First-principles data

| formula | symmetry | case | method | energy of the lowest unoccupied surface state below the CBM [eV] | isotropic part of the surface stress tensor (positive for tension) [N/m] |
|---|---|---|---|---|---|
| CuSb2F12 | P-1 | (010) surface, ending in half a plane of Cu over 6 F | r2SCAN+rVV10 | 0.11 | -0.4 |